We ran hybrid DFT (HSE06) on Ga7Sb5As2 [R3m] and found that its volume is 27.2 Å³ per atom.
We ran r2SCAN+rVV10 on La3CoBi [Pnma] and found that its sizes of spin moments (with spin-orbit coupling, Co) is 0.14 μB.
When BaPuO2N [P4/mmm] is calculated with DFT (r2SCAN), the electrons per atom (filled shells, O 2p) is 4.8, the band centre from the valence band top (filled shells, O 2p) is -3.48 eV, the electrons per atom (filled shells, N 2p) is 3.8 and the band centre from the valence band top (filled shells, N 2p) is -2.58 eV.
We ran DFT (r2SCAN) on Pd6Cu5Ge [Cmmm] and found that its nearest neighbours (Pd–Ge) is 2.54 Å and its nearest neighbours (Pd–Cu) is 2.55 Å.